- Rb3VO4 (Pmmn): DFT-r2SCAN magnetic moment 0.00 μB per atom
- zinc-blende HfC, (110) slab, 7.1 Å thick: DFT-PBE mean distance to the nearest neighbour 2.118 Å, distance between the film's outermost nuclei 5.224 Å, shortest distance between two atoms 2.106 Å
- CdNbO3 (R-3c), without spin polarization: DFT-r2SCAN theoretical band gap 0.00 eV
- BaYAgSe3 (Cmcm): DFT-HSE06 theoretical least direct gap 2.39 eV